Calculated properties

r²SCAN-L gives VCo (space group No. 129) a cell volume of 47.92 Å³, a number of atoms in the cell of 4 and a volume per atom of 11.98 Å³. PBE+U gives HoGdOs (space group No. 62) a unit cell volume (12 atoms) of 293.2 Å³ and a volume per atom of 24.43 Å³.